| Formula | Space group | Functional | Remark | Result |
|---|---|---|---|---|
| monoclinic NbZr5C5 | C2/m | SevenNet-0 (machine-learned potential) | - | unit-cell volume (Z = 2) 308.0 Å³ |
| tetragonal Ti2PbEuO6 | P4/mmm | MACE-MPA-0 (machine-learned potential) | - | unit cell volume (10 atoms) 123.7 Å³ |
| Cr2TiNbHf2N6 | C2 | PET-OMat-S (machine-learned potential) | - | volume of the unit cell (24 atoms) 250.0 Å³ |
| trigonal NaGeP | P3m1 | PBEsol | - | unit cell volume (Z = 1) 64.49 Å³ |
| monoclinic Ni(OH)3·H2O | C2 | r2SCAN+U+rVV10 | - | cell volume V (40 atoms) 272.4 Å³ |
| cubic GaNiPtMn | F-43m | PBE | - | conventional cell volume 220.4 Å³; number of formula units Z 4 |
| tetragonal tantalum(V) oxide (Ta2O5) | I4/mmm | MACE-MPA-0 (machine-learned potential) | - | cell volume 265.5 Å³; number of atoms in the cell 14 |
| trigonal scandium oxysulfide (Sc2O2S) | P-3m1 | r²SCAN | - | cell volume V (Z = 1) 67.60 Å³ |
| monoclinic Au3Ba6IBr2 | C2/m | r2SCAN+rVV10 | - | unit-cell volume 931.0 Å³; number of formula units Z 2 |
| cubic Co4ZrSc | F-43m | WC | - | unit-cell volume (24 atoms) 313.0 Å³ |
| 1T-PtSe2 | P-3m1 | optB88-vdW | doubtful: it relaxed to a cell whose proportions differ from the given one's by over 8% | unit-cell volume 65.32 Å³; number of atoms in the cell 3 |
| platinum (Pt) | - | MS2 | - | unit cell volume 59.53 Å³; number of atoms in the cell 4 |
| rhombohedral Pd3Sc4 | R-3m | HSE06 | - | unit-cell volume (hexagonal axes) 416.5 Å³; number of atoms in the cell 21 |
| monoclinic C28H16N2 | C2/c | HSE06+D3(BJ) | - | unit cell volume (184 atoms) 1860 Å³ |
| monoclinic Ga6WZr | C2/m | PBE | - | unit cell volume (16 atoms) 263.1 Å³; volume per atom 16.44 Å³ |
| tetragonal GaAu2Hf | P4/mmm | r2SCAN+SOC | - | cell volume V 71.80 Å³; number of atoms in the cell 4 |
| tetragonal Zn3Zr2Mg | P4/mmm | r²SCAN | - | unit cell volume 107.8 Å³; number of formula units Z 1 |
| Ba2CoTeO6 | Fm-3m | r2SCAN+U | - | unit cell volume (40 atoms) 542.4 Å³ |
| orthorhombic Be3SeBr4 | I212121 | PBE | - | volume of the conventional unit cell (32 atoms) 865.6 Å³ |
| wurtzite ZnO | P63mc | r²SCAN | - | cell volume 47.50 Å³; number of atoms in the cell 4 |
| tetragonal In2ZnGeN4 | I-4 | r²SCAN | - | unit cell volume (Z = 2) 213.1 Å³ |
| L10 FeNi | - | RPBE | - | volume of the unit cell 23.38 Å³; number of formula units Z 1; volume per atom 11.69 Å³ |
| tetragonal Co5Zr2GeB2 | P4/mbm | r²SCAN | - | unit cell volume (20 atoms) 230.4 Å³ |
| tetragonal NpUSe5 | P42mc | r²SCAN | - | unit cell volume 328.2 Å³; number of formula units Z 2 |
| Na4CaCl6 | Cmcm | r²SCAN | - | unit cell volume (44 atoms) 1009 Å³ |
| SiO2 | P213 | PBEsol | - | unit cell volume 369.4 Å³; number of atoms in the cell 24 |
| monoclinic As2Sb2Te2Se | P21/m | r2SCAN+rVV10 | - | unit-cell volume (Z = 2) 388.9 Å³ |
| HoMnFeGeC | C2/m | r²SCAN | - | volume of the unit cell (Z = 4) 286.6 Å³ |
| Mn4NI5 | P31m | r2SCAN+U+rVV10 | - | conventional cell volume 304.8 Å³; number of atoms in the cell 10 |
| tetragonal IrCuLaP2 | I-4m2 | PBEsol | - | volume of the conventional unit cell 162.8 Å³; number of atoms in the cell 10 |
| SbAsP6 | R3 | PET-OMAD-S (machine-learned potential) | - | unit-cell volume (hexagonal axes, Z = 3) 476.5 Å³; volume per atom 19.86 Å³ |
| rhombohedral InTlF6 | R-3 | HISS | - | unit-cell volume (hexagonal axes) 410.2 Å³; number of formula units Z 3 |